First-principles data

| compound | symmetry | system | theory | remark | result |
|---|---|---|---|---|---|
| cubic ordered Mg$_{0.75}$Cd$_{0.25}$Te | P-43m | nitrogen substitutional on tellurium (NTe) | r2SCAN+rVV10 with HSE06 band edges | further charges may be stable | E$_{ZPL}$ (electron capture, initial charge 0) 2.37 eV; Franck–Condon relaxation energy on electron trapping by the 0 charge state 0.44 eV; average phonon energy for electron capture in charge state 0 20 meV; lower bound on the Huang–Rhys factor S for electron capture in charge state 0 22.3; classical energy barrier to non-radiative electron capture by the defect in charge state 0 2.13 eV; PL peak position for radiative electron capture by the 0 charge state 1.93 eV |
| tetragonal GaNi$_2$SbTi$_2$ | I-42d | tin substitutional on antimony (SnSb) | DFT-HSE06 | - | trap level E$_t$ − E$_v$ (0/-) 0.04 eV; trap depth E$_c$ − E$_t$ (0/-) 0.67 eV |
| tetragonal ClMoNa$_3$O$_4$ | P4/nmm | - | DFT-HSE06 | - | theoretical direct band gap 5.91 eV; theoretical E$_g$^SOC 5.87 eV |
| Fe2CoIr6 | P-31m | +4.5% biaxial strain in the (0001) plane | PBEsol+DMFT | - | long-time d-shell moment in the paramagnet (maximum over sites) 2.276 μ_B; largest instantaneous d-electron local moment 2.625 μ_B |
| tetragonal AsFMgSr | P4/nmm | evaluated at temperature T = 600 K | DFT-r2SCAN | - | ω at 50% κ$_{ph}$ accumulation (100 nm grains) 84 cm^-1; ω at 90% κ$_{ph}$ accumulation (100 nm grains) 260 cm^-1 |
| monoclinic K2NaScCl6 | #14 | - | r2SCAN+rVV10 | - | Bader partial charge averaged over K sites 0.87 e; Bader partial charge averaged over Na sites 0.88 e; Bader partial charge averaged over Sc sites 2.03 e; Bader partial charge averaged over Cl sites -0.78 e |
| orthorhombic copper cadmium germanium sulfide (110)/cuprite cuprous oxide (111) interface | - | - | r2SCAN+rVV10 with HSE06 band edges | - | hole barrier from Cu$_2$CdGeS$_4$ into Cu$_2$O 0.0193 eV; electron barrier from Cu$_2$O into Cu$_2$CdGeS$_4$ -0.235 eV |
| tetragonal AuNb$_4$Ta$_4$ | I4/mmm | - | DFT-r2SCAN | - | density of states at the Fermi level with spin-orbit coupling 0.78 per eV per atom |